First-principles data

formula & space group & method & result \\
\hline
KAgAlF5 & Pmmm, #47 & PBE+D3 & conventional cell volume 128.6 Å³; number of atoms in the cell 8 \\
InAl2P2As & I-4m2, #119 & PBE+D3 & unit cell volume (12 atoms) 279.8 Å³ \\
CaCu2Al & R-3m & PET-OMAD-S (machine-learned potential) & unit cell volume (hexagonal axes, Z = 3) 226.4 Å³; volume per atom 18.86 Å³ \\
ordered Sn0.5Ge3.5C & I-4m2, #119 & PET-OMAD-S (machine-learned potential) & unit-cell volume 377.0 Å³; number of atoms in the cell 20 \\
WCo & Pmma, #51 & r2SCAN & unit cell volume (4 atoms) 51.41 Å³; volume per atom 12.85 Å³ \\
Ga2BAs3 & I-4m2 & MS-PBEl & unit-cell volume 237.4 Å³; number of formula units Z 2 \\
zinc-blende CdS & - & PBE+D3(BJ) & volume of the conventional unit cell 199.5 Å³; number of atoms in the cell 8 \\
LaCuSnS3 & Pnma, #62 & r2SCAN & unit-cell volume 532.6 Å³; number of formula units Z 4; volume per atom 22.19 Å³ \\